Calculated properties

In2Al2PSbAs2 (Pm) by MACE-MPA-0 (machine-learned potential) => unit cell volume 215.3 Å³, number of formula units Z 1
V3Ni2MnO9 (#36) by PBE+U => cell volume V 634.2 Å³, number of atoms in the cell 60
BiLi9Sb2 (#71) by PET-OMAD-S+D3(BJ) (machine-learned potential) => cell volume (24 atoms) 384.8 Å³
ZnTiN2 (zinc titanium nitride) (#156) by r2SCAN => unit cell volume 42.32 Å³, number of formula units Z 1
In3AsSb2 (I-4m2) by LDA => unit-cell volume 378.8 Å³, number of atoms in the cell 12
In2Te3 (indium sesquitelluride) (#109) by r2SCAN => cell volume 847.1 Å³, number of atoms in the cell 20
Mo19Si5B16 (Pmm2) by r2SCAN => unit-cell volume (Z = 1) 436.4 Å³
Al5Au4 (#2) by BEEF-vdW => unit cell volume 154.1 Å³, number of atoms in the cell 9
Sc4Co (I4/m) by GAM => conventional cell volume 211.9 Å³, number of atoms in the cell 10
Sc3CdC (Pm-3m) by PET-MAD-S 1.6 (machine-learned potential) => unit cell volume (5 atoms) 92.79 Å³
PdCoO3 (#161) by PBEsol => cell volume (hexagonal axes) 291.7 Å³, number of atoms in the cell 30, volume per atom 9.722 Å³
ZrAuAl (Amm2) by HSEsol => volume of the conventional unit cell 108.0 Å³, number of atoms in the cell 6, volume per atom 18.00 Å³